Simulation summary

When samarium aluminate perovskite (SmAlO3) is calculated with harmonic phonons in HSE06 (as a correction to r2SCAN's), the vibrational contribution to the entropy at T = 298 K at the HSE06 level is 84.5 J/(mol K), the HSE06 harmonic constant-volume heat capacity CV at 298 K is 91.0 J/(mol K), the HSE06 ratio of the top to the bottom of the first phonon gap (1 if gapless) is 1.1, the maximum HSE06 phonon frequency at Γ (no NAC) is 759 cm^-1, the HSE06 imaginary soft-mode frequency (most negative value, 0 if none) is 0 cm^-1 and the HSE06 frequency of the softest zone-centre optic mode (negative when imaginary) is 90 cm^-1.

When monoclinic Nb2Y5O12 (space group C2/m) is calculated with r2SCAN meta-GGA, the 50 K vibrational entropy is 19 J/(mol K), the 100 K vibrational entropy is 84 J/(mol K), the 200 K vibrational entropy is 238 J/(mol K), the 298 K vibrational entropy is 372 J/(mol K), the 600 K vibrational entropy is 663 J/(mol K) and the 1000 K vibrational entropy is 895 J/(mol K).

When monoclinic Ru3Ba2O10 (space group C2/m) is calculated with r2SCAN meta-GGA, the 50 K vibrational entropy is 27 J/(mol K), the 100 K vibrational entropy is 90 J/(mol K), the 200 K vibrational entropy is 216 J/(mol K), the 298 K vibrational entropy is 321 J/(mol K), the 600 K vibrational entropy is 548 J/(mol K) and the 1000 K vibrational entropy is 730 J/(mol K).

We ran r2SCAN meta-GGA on cubic FeV (space group Pm-3m) and found that its energy above hull (E_hull) is 55 meV/atom, its cohesive energy (E_coh) is 4.72 eV per atom, its DOS at EF is 0.81 per eV per atom, its bare Sommerfeld coefficient is 3.84 mJ/(mol K²) and its ρ is 7.01 g cm⁻³.

When trigonal ZnSrNaF6 (space group P312) is calculated with r2SCAN meta-GGA, the energy above hull (E_hull) is 64 meV/atom, the cohesive energy (E_coh) is 3.97 eV per atom, the DOS at EF is 0.88 per eV per atom, the bare Sommerfeld coefficient is 18.63 mJ/(mol K²) and the ρ is 3.64 g cm⁻³.

When arsenopyrite-type FeSbS is calculated with PET-OMAD-S (machine-learned potential), the lowest optical-branch frequency at the BZ center (negative for an imaginary mode) is 104.0 cm^-1, the mean coefficient of linear thermal expansion at T = 300 K is 9.025 ppm/K, the Grüneisen parameter at 300 K is 1.561, the heat capacity Cp at 300 K is 66.63 J/(mol K) and the S_298.15 is 73.08 J/(mol K).

When rhombohedral Nb2MoS6 (space group R-3) is calculated with PBEsol+DMFT, the Sommerfeld coefficient is 15.543 mJ/(mol K²).

When MoRh2Ga (space group I4/mmm) is calculated with PBEsol+DMFT, the Sommerfeld coefficient is 12.188 mJ/(mol K²).

We ran r2SCAN meta-GGA on Sc5RhPt4 (space group P4/mmm) and found that its energy above hull (E_hull) is 16 meV/atom, its cohesive energy (E_coh) is 6.08 eV per atom, its DOS at EF is 0.49 per eV per atom, its bare Sommerfeld coefficient is 11.6 mJ/(mol K²), its ρ is 10.52 g cm⁻³ and its ΔHf (incl. SOC) is -1.234 eV per atom.

When KBaRu2O8 (space group C2/m) is calculated with r2SCAN meta-GGA, the energy above hull (E_hull) is 66 meV/atom, the cohesive energy (E_coh) is 4.64 eV per atom, the DOS at EF is 0.44 per eV per atom, the bare Sommerfeld coefficient is 12.4 mJ/(mol K²) and the ρ is 3.80 g cm⁻³.

When HfSb (space group P213) is calculated with r2SCAN meta-GGA, the 50 K vibrational entropy is 9.0 J/(mol K), the 100 K vibrational entropy is 29.4 J/(mol K), the 200 K vibrational entropy is 59.0 J/(mol K), the 298 K vibrational entropy is 78.0 J/(mol K), the 600 K vibrational entropy is 112.2 J/(mol K) and the 1000 K vibrational entropy is 137.6 J/(mol K).

We ran r2SCAN+U on monoclinic ZrCrO4 (space group P2/c) and found that its constant-volume heat capacity at 50 K is 8.4 J/(mol K), its constant-volume heat capacity at 100 K is 34.2 J/(mol K), its constant-volume heat capacity at 200 K is 82.2 J/(mol K), its constant-volume heat capacity at 298 K is 109.2 J/(mol K), its constant-volume heat capacity at 600 K is 137.4 J/(mol K) and its constant-volume heat capacity at 1000 K is 144.6 J/(mol K).

We ran r2SCAN meta-GGA on tetragonal TcNb4Ta4 (space group I4/mmm) and found that its energy above hull (E_hull) is 10 meV/atom, its cohesive energy (E_coh) is 7.23 eV per atom, its DOS at EF is 1.08 per eV per atom, its bare Sommerfeld coefficient is 22.95 mJ/(mol K²), its ρ is 12.59 g cm⁻³ and its ΔHf (incl. SOC) is -0.146 eV per atom.

We ran PET-MAD, harmonic, on a structure that the potential relaxed and DFT didn't on orthorhombic Zn2AlO6As (space group Aem2) and found that its ω_upper/ω_lower of the lowest phonon gap (MLIP, 1 if none) is 1.06, its zero-point energy from a machine-learned potential is 73.8 meV/atom and its S_vib (298 K, MLIP) is 173 J/(mol K).

We ran r2SCAN meta-GGA on orthorhombic Fe2MoGe3 (space group Pmc21) and found that its energy above hull (E_hull) is 116 meV/atom, its cohesive energy (E_coh) is 4.42 eV per atom, its DOS at EF is 0.37 per eV per atom, its bare Sommerfeld coefficient is 5.16 mJ/(mol K²) and its ρ is 8.08 g cm⁻³.

We ran PBEsol+DMFT on tetragonal V2TiN (space group P4/nmm) and found that its Sommerfeld coefficient is 8.752 mJ/(mol K²).

We ran r2SCAN meta-GGA on tetragonal ZrScAs2 (space group I41/amd) and found that its energy above hull (E_hull) is 12 meV/atom, its cohesive energy (E_coh) is 5.32 eV per atom, its DOS at EF is 0.40 per eV per atom, its bare Sommerfeld coefficient is 3.76 mJ/(mol K²) and its ρ is 5.84 g cm⁻³.

When stannite-type CdCu2SiTe4 is calculated with r2SCAN meta-GGA, the lowest optical-branch frequency at the BZ center (negative for an imaginary mode) is 45.24 cm^-1, the mean coefficient of linear thermal expansion at T = 300 K is 9.429 ppm/K, the Grüneisen parameter at 300 K is 1.063, the heat capacity Cp at 300 K is 191.84 J/(mol K) and the S_298.15 is 325.20 J/(mol K).

We ran r2SCAN+U on rhombohedral manganese hexafluorozirconate (MnZrF6) (space group R-3) and found that its constant-volume heat capacity at 50 K is 46.4 J/(mol K), its constant-volume heat capacity at 100 K is 97.6 J/(mol K), its constant-volume heat capacity at 200 K is 148.8 J/(mol K), its constant-volume heat capacity at 298 K is 170.4 J/(mol K), its constant-volume heat capacity at 600 K is 191.2 J/(mol K) and its constant-volume heat capacity at 1000 K is 196.0 J/(mol K).

When rhombohedral InBiS2 (space group R-3m) is calculated with r2SCAN, harmonic, the ratio of upper to lower edge energy of the lowest-energy phonon gap with the r2SCAN meta-GGA (taken as 1 if gapless) is 1, the zero-point energy (r2SCAN) is 20.5 meV/atom and the r²SCAN-calculated S_vib at 298 K is 181.6 J/(mol K).

We ran PET-MAD, harmonic, at constant volume, on a structure that the potential relaxed and DFT didn't on ScAlTiO5 (space group Pnma) and found that its harmonic vibrational heat capacity at T = 298 K using a machine-learning force field (MLFF) is 143.2 J/(mol K).

When Y3MnAlS7 (space group P63) is calculated with r2SCAN meta-GGA, the 50 K vibrational entropy is 28 J/(mol K), the 100 K vibrational entropy is 101 J/(mol K), the 200 K vibrational entropy is 241 J/(mol K), the 298 K vibrational entropy is 343 J/(mol K), the 600 K vibrational entropy is 541 J/(mol K) and the 1000 K vibrational entropy is 692 J/(mol K).

When AgIn2 in which iron replaces 2 of 8 silver atoms is calculated with r2SCAN meta-GGA, the reaction volume change ΔV/V0 (elements → compound) is -4.89 %, the ΔfH is 0.00665 eV/atom and the E_hull (compound itself excluded from the hull) is 0.039 eV/atom.

When monoclinic PdMn2Te4 (space group C2/m) is calculated with r2SCAN meta-GGA, the energy above hull (E_hull) is 71 meV/atom, the cohesive energy (E_coh) is 3.22 eV per atom, the DOS at EF is 0.42 per eV per atom, the bare Sommerfeld coefficient is 7.00 mJ/(mol K²), the ρ is 7.01 g cm⁻³ and the ΔHf (incl. SOC) is -0.414 eV per atom.

When tetragonal TiCu2AgSe4 (space group I-42m) is calculated with PBEsol+DMFT, the Sommerfeld coefficient is 24.320 mJ/(mol K²).

We ran PBEsol+DMFT on rhombohedral Cr3N2 (space group R-3m) and found that its Sommerfeld coefficient is 13.705 mJ/(mol K²).

When cubic Zn4AuAg (space group F-43m) is calculated with r2SCAN meta-GGA, the energy above hull (E_hull) is 45 meV/atom, the cohesive energy (E_coh) is 2.12 eV per atom, the DOS at EF is 0.16 per eV per atom, the bare Sommerfeld coefficient is 2.22 mJ/(mol K²), the ρ is 10.54 g cm⁻³ and the ΔHf (incl. SOC) is -0.094 eV per atom.

We ran r2SCAN meta-GGA on hexagonal AgCu3Pd3 (space group P63/m) and found that its energy above hull (E_hull) is 71 meV/atom, its cohesive energy (E_coh) is 3.88 eV per atom, its DOS at EF is 0.47 per eV per atom, its bare Sommerfeld coefficient is 7.70 mJ/(mol K²) and its ρ is 10.57 g cm⁻³.

When orthorhombic In6Co4Sr (space group Fmm2) is calculated with r2SCAN meta-GGA, the energy above hull (E_hull) is 103 meV/atom, the cohesive energy (E_coh) is 3.28 eV per atom, the DOS at EF is 0.15 per eV per atom, the bare Sommerfeld coefficient is 3.7 mJ/(mol K²) and the ρ is 7.43 g cm⁻³.

When tetragonal Ti2CN (space group P4/mmm) is calculated with r2SCAN meta-GGA, the 50 K vibrational entropy is 0.8 J/(mol K), the 100 K vibrational entropy is 7.2 J/(mol K), the 200 K vibrational entropy is 30.4 J/(mol K), the 298 K vibrational entropy is 54.8 J/(mol K), the 600 K vibrational entropy is 112.0 J/(mol K) and the 1000 K vibrational entropy is 160.0 J/(mol K).

We ran r2SCAN+rVV10 on amorphous Zn0.62In0.24Ga0.14O1.19 (remark: a learned potential made the glass) and found that its vibrational entropy at 300 K is 2.75 k_B per atom and its zero-point energy is 59.8 meV/atom.

We ran r2SCAN meta-GGA on Ba3YTc2O9 (space group P63/mmc) and found that its energy above hull (E_hull) is 7 meV/atom, its cohesive energy (E_coh) is 5.95 eV per atom, its DOS at EF is 0.39 per eV per atom, its bare Sommerfeld coefficient is 14.0 mJ/(mol K²) and its ρ is 6.37 g cm⁻³.